Simulation summary

- orthorhombic Cd2Zn2PSeSBr (P2221, No. 17): DFT-r2SCAN K0 53 GPa
- MoMnFeGa (P-43m): MACE-MPA-0 (machine-learned potential) K0 207 GPa
- tetragonal Ag4TeO5 (I4/m, No. 87): PET-OMAD-S (machine-learned potential) K0 93 GPa
- IrSiGe (Pmn21): DFT-PBEsol K0 164 GPa
- tetragonal NbIrCo2 (P4/mmm, No. 123): DFT-PBEsol K0 288 GPa
- orthorhombic Sc2CrB6 (Pbam, No. 55): DFT-r2SCAN K0 209 GPa
- cubic ScNiSn (F-43m, No. 216): PET-OMat-S (machine-learned potential) K0 94 GPa
- monoclinic SnTeS4 (P2/m, No. 10): r2SCAN+rVV10 K0 33 GPa
- antiperovskite Ni3ZnN: DFT-r2SCAN K0 216 GPa
- tetragonal HfPd4Au3 (P4/mmm, No. 123): DFT-r2SCAN K0 174 GPa
- tetragonal Mg5NiCu4 (P4/mmm, No. 123): DFT-r2SCAN K0 80 GPa
- ScPt5As (P4/mmm): MACE-MPA-0 (machine-learned potential) K0 192 GPa